DFT (r2SCAN) run on rhombohedral Sr2Mg16Zn (space group R3m) finished: plasma frequency = 3.75 eV, rms Fermi velocity = 5.36 ×10⁵ m/s, resistivity times mean free path = 19.9 ×10⁻¹⁶ Ω m², lowest plasma frequency = 3.58 eV, highest plasma frequency = 4.08 eV, resistivity times mean free path along best axis = 17.0 ×10⁻¹⁶ Ω m²
DFT (r2SCAN) run on monoclinic LaNiSi (space group P2_1/c) finished: plasma frequency = 2.56 eV, rms Fermi velocity = 2.69 ×10⁵ m/s, resistivity times mean free path = 21.9 ×10⁻¹⁶ Ω m², lowest plasma frequency = 2.26 eV, highest plasma frequency = 2.90 eV, resistivity times mean free path along best axis = 17.4 ×10⁻¹⁶ Ω m²
DFT (r2SCAN) run on Ca3NiIn3Sn2 (space group P-62m) finished: plasma frequency = 3.18 eV, rms Fermi velocity = 5.95 ×10⁵ m/s, resistivity times mean free path = 30.6 ×10⁻¹⁶ Ω m², lowest plasma frequency = 3.13 eV, highest plasma frequency = 3.29 eV, resistivity times mean free path along best axis = 27.2 ×10⁻¹⁶ Ω m²
DFT (r2SCAN) run on CrSn2 (space group Fddd) finished: plasma frequency = 2.74 eV, rms Fermi velocity = 3.47 ×10⁵ m/s, resistivity times mean free path = 24.8 ×10⁻¹⁶ Ω m², lowest plasma frequency = 2.43 eV, highest plasma frequency = 3.00 eV, resistivity times mean free path along best axis = 20.8 ×10⁻¹⁶ Ω m²
DFT (r2SCAN) run on Zr2Co2Ga (space group C2/c) finished: plasma frequency = 2.19 eV, rms Fermi velocity = 2.33 ×10⁵ m/s, resistivity times mean free path = 26.6 ×10⁻¹⁶ Ω m², lowest plasma frequency = 1.82 eV, highest plasma frequency = 2.36 eV, resistivity times mean free path along best axis = 23.8 ×10⁻¹⁶ Ω m²
DFT (r2SCAN) run on tetragonal Pt2RhGe (space group P4/mmm) finished: plasma frequency = 3.67 eV, rms Fermi velocity = 3.59 ×10⁵ m/s, resistivity times mean free path = 13.9 ×10⁻¹⁶ Ω m², lowest plasma frequency = 3.54 eV, highest plasma frequency = 3.92 eV, resistivity times mean free path along best axis = 12.2 ×10⁻¹⁶ Ω m²
DFT (r2SCAN) run on Ca3Pt2Ge2 (space group Pbcm) finished: plasma frequency = 2.33 eV, rms Fermi velocity = 3.48 ×10⁵ m/s, resistivity times mean free path = 34.6 ×10⁻¹⁶ Ω m², lowest plasma frequency = 1.20 eV, highest plasma frequency = 3.40 eV, resistivity times mean free path along best axis = 18.8 ×10⁻¹⁶ Ω m²
DFT (r2SCAN) run on orthorhombic LaYRhGa (space group Amm2) finished: plasma frequency = 3.51 eV, rms Fermi velocity = 3.88 ×10⁵ m/s, resistivity times mean free path = 16.9 ×10⁻¹⁶ Ω m², lowest plasma frequency = 2.79 eV, highest plasma frequency = 4.16 eV, resistivity times mean free path along best axis = 12.5 ×10⁻¹⁶ Ω m²
r2SCAN+rVV10 run on hexagonal Ba2AgAuBi2 (space group P-6m2) finished: plasma frequency = 0.77 eV, rms Fermi velocity = 5.06 ×10⁵ m/s, resistivity times mean free path = 444 ×10⁻¹⁶ Ω m², lowest plasma frequency = 0.39 eV, highest plasma frequency = 0.90 eV, resistivity times mean free path along best axis = 342 ×10⁻¹⁶ Ω m²
DFT (r2SCAN) run on orthorhombic SrAuGe (space group Pmmm) finished: plasma frequency = 4.13 eV, rms Fermi velocity = 6.11 ×10⁵ m/s, resistivity times mean free path = 19.3 ×10⁻¹⁶ Ω m², lowest plasma frequency = 3.28 eV, highest plasma frequency = 4.59 eV, resistivity times mean free path along best axis = 16.7 ×10⁻¹⁶ Ω m²
DFT (r2SCAN) run on tetragonal Hf2Ni2Bi (space group P4/mbm) finished: plasma frequency = 3.35 eV, rms Fermi velocity = 4.67 ×10⁵ m/s, resistivity times mean free path = 21.5 ×10⁻¹⁶ Ω m², lowest plasma frequency = 2.62 eV, highest plasma frequency = 4.46 eV, resistivity times mean free path along best axis = 12.3 ×10⁻¹⁶ Ω m²
DFT (r2SCAN) run on monoclinic Sr2MgIr2 (space group C2/c) finished: plasma frequency = 2.55 eV, rms Fermi velocity = 3.52 ×10⁵ m/s, resistivity times mean free path = 29.4 ×10⁻¹⁶ Ω m², lowest plasma frequency = 1.58 eV, highest plasma frequency = 3.31 eV, resistivity times mean free path along best axis = 19.1 ×10⁻¹⁶ Ω m²
DFT (r2SCAN) run on cubic Laves phase LuAl2 finished: plasma frequency = 4.31 eV, rms Fermi velocity = 4.89 ×10⁵ m/s, resistivity times mean free path = 14.3 ×10⁻¹⁶ Ω m²
DFT (r2SCAN) run on orthorhombic Zr3AsN (space group Cmcm) finished: plasma frequency = 3.13 eV, rms Fermi velocity = 4.58 ×10⁵ m/s, resistivity times mean free path = 24.5 ×10⁻¹⁶ Ω m², lowest plasma frequency = 2.30 eV, highest plasma frequency = 3.54 eV, resistivity times mean free path along best axis = 17.9 ×10⁻¹⁶ Ω m²
DFT (r2SCAN) run on hexagonal SrMg3Pd2 (space group P6/mmm) finished: plasma frequency = 5.45 eV, rms Fermi velocity = 7.87 ×10⁵ m/s, resistivity times mean free path = 13.9 ×10⁻¹⁶ Ω m², lowest plasma frequency = 4.68 eV, highest plasma frequency = 6.73 eV, resistivity times mean free path along best axis = 10.3 ×10⁻¹⁶ Ω m²
r2SCAN+rVV10 run on monoclinic Cs2Np2PuTe6 (space group C2/m) finished: plasma frequency = 0.25 eV, rms Fermi velocity = 1.29 ×10⁵ m/s, lowest plasma frequency = 0.03 eV, highest plasma frequency = 0.31 eV, resistivity times mean free path along best axis = 716 ×10⁻¹⁶ Ω m², spin polarisation of current = 100 %
DFT (r2SCAN) run on monoclinic Ca2LaPt2 (space group P2_1/m) finished: plasma frequency = 2.67 eV, rms Fermi velocity = 3.99 ×10⁵ m/s, resistivity times mean free path = 29.3 ×10⁻¹⁶ Ω m², lowest plasma frequency = 2.34 eV, highest plasma frequency = 2.99 eV, resistivity times mean free path along best axis = 24.2 ×10⁻¹⁶ Ω m²
r2SCAN+U run on rhombohedral Ni3FeSn2(PO4)6 (space group R3) finished: plasma frequency = 0.40 eV, rms Fermi velocity = 0.49 ×10⁵ m/s, resistivity times mean free path = 170 ×10⁻¹⁶ Ω m², lowest plasma frequency = 0.38 eV, highest plasma frequency = 0.41 eV, resistivity times mean free path along best axis = 163 ×10⁻¹⁶ Ω m²
DFT (r2SCAN) run on tetragonal HfZrPdAu (space group P4mm) finished: plasma frequency = 4.20 eV, rms Fermi velocity = 5.09 ×10⁵ m/s, resistivity times mean free path = 14.6 ×10⁻¹⁶ Ω m², lowest plasma frequency = 4.03 eV, highest plasma frequency = 4.28 eV, resistivity times mean free path along best axis = 13.8 ×10⁻¹⁶ Ω m²
DFT (r2SCAN) run on tetragonal Ti2AgAl (space group P4/mmm) finished: plasma frequency = 3.76 eV, rms Fermi velocity = 3.91 ×10⁵ m/s, resistivity times mean free path = 15.0 ×10⁻¹⁶ Ω m², lowest plasma frequency = 2.03 eV, highest plasma frequency = 4.38 eV, resistivity times mean free path along best axis = 11.5 ×10⁻¹⁶ Ω m²
DFT (r2SCAN) run on tetragonal Mg5Cu3 (space group P4/mmm) finished: plasma frequency = 7.34 eV, rms Fermi velocity = 11.6 ×10⁵ m/s, resistivity times mean free path = 10.9 ×10⁻¹⁶ Ω m², lowest plasma frequency = 6.99 eV, highest plasma frequency = 7.51 eV, resistivity times mean free path along best axis = 10.2 ×10⁻¹⁶ Ω m²
r2SCAN+rVV10 run on In3TeSe3 (space group R-3) finished: plasma frequency = 1.22 eV, rms Fermi velocity = 2.90 ×10⁵ m/s, resistivity times mean free path = 109 ×10⁻¹⁶ Ω m², lowest plasma frequency = 1.07 eV, highest plasma frequency = 1.29 eV, resistivity times mean free path along best axis = 96.3 ×10⁻¹⁶ Ω m²
DFT (r2SCAN) run on tetragonal Sc2IO6 (space group P4_2/mnm) finished: plasma frequency = 1.84 eV, rms Fermi velocity = 2.18 ×10⁵ m/s, resistivity times mean free path = 33.3 ×10⁻¹⁶ Ω m², lowest plasma frequency = 1.32 eV, highest plasma frequency = 2.05 eV, resistivity times mean free path along best axis = 27.9 ×10⁻¹⁶ Ω m²
DFT (r2SCAN) run on orthorhombic BaSrCuSi3 (space group Fmmm) finished: plasma frequency = 1.17 eV, rms Fermi velocity = 2.97 ×10⁵ m/s, resistivity times mean free path = 116 ×10⁻¹⁶ Ω m², lowest plasma frequency = 0.91 eV, highest plasma frequency = 1.49 eV, resistivity times mean free path along best axis = 76.2 ×10⁻¹⁶ Ω m²
DFT (r2SCAN) run on CoPtP (space group F-43m) finished: plasma frequency = 4.94 eV, rms Fermi velocity = 6.14 ×10⁵ m/s, resistivity times mean free path = 12.8 ×10⁻¹⁶ Ω m²
r2SCAN+U+rVV10 run on K4Cu3Br10 (space group I4/mmm) finished: plasma frequency = 2.20 eV, rms Fermi velocity = 4.36 ×10⁵ m/s, resistivity times mean free path = 48.6 ×10⁻¹⁶ Ω m², lowest plasma frequency = 0.41 eV, highest plasma frequency = 2.68 eV, resistivity times mean free path along best axis = 33.1 ×10⁻¹⁶ Ω m²
DFT (r2SCAN) run on tetragonal Pd2AuO4 (space group I4_1/a) finished: plasma frequency = 2.87 eV, rms Fermi velocity = 5.02 ×10⁵ m/s, resistivity times mean free path = 30.9 ×10⁻¹⁶ Ω m², lowest plasma frequency = 0.46 eV, highest plasma frequency = 3.50 eV, resistivity times mean free path along best axis = 20.9 ×10⁻¹⁶ Ω m²
DFT (r2SCAN) run on tetragonal Au4Be3 (space group I4/mmm) finished: plasma frequency = 7.09 eV, rms Fermi velocity = 11.1 ×10⁵ m/s, resistivity times mean free path = 11.1 ×10⁻¹⁶ Ω m², lowest plasma frequency = 4.59 eV, highest plasma frequency = 8.06 eV, resistivity times mean free path along best axis = 8.73 ×10⁻¹⁶ Ω m²
DFT (r2SCAN) run on LaRuAl5 (space group P4/mmm) finished: plasma frequency = 4.55 eV, rms Fermi velocity = 6.80 ×10⁵ m/s, resistivity times mean free path = 16.5 ×10⁻¹⁶ Ω m², lowest plasma frequency = 3.69 eV, highest plasma frequency = 4.92 eV, resistivity times mean free path along best axis = 14.0 ×10⁻¹⁶ Ω m²
DFT (r2SCAN) run on tetragonal Fe4Ni15Si (space group P4/mmm) finished: plasma frequency = 4.63 eV, rms Fermi velocity = 3.80 ×10⁵ m/s, resistivity times mean free path = 12.0 ×10⁻¹⁶ Ω m², lowest plasma frequency = 4.11 eV, highest plasma frequency = 4.87 eV, resistivity times mean free path along best axis = 10.7 ×10⁻¹⁶ Ω m²
DFT (r2SCAN) run on Sc3ZrBi2 (space group P-4m2) finished: plasma frequency = 2.40 eV, rms Fermi velocity = 2.52 ×10⁵ m/s, resistivity times mean free path = 22.7 ×10⁻¹⁶ Ω m², lowest plasma frequency = 0.92 eV, highest plasma frequency = 2.86 eV, resistivity times mean free path along best axis = 16.1 ×10⁻¹⁶ Ω m²
DFT (r2SCAN) run on LiLaPdGe2 (space group I-4m2) finished: plasma frequency = 4.71 eV, rms Fermi velocity = 6.40 ×10⁵ m/s, resistivity times mean free path = 14.6 ×10⁻¹⁶ Ω m², lowest plasma frequency = 4.28 eV, highest plasma frequency = 5.46 eV, resistivity times mean free path along best axis = 10.9 ×10⁻¹⁶ Ω m²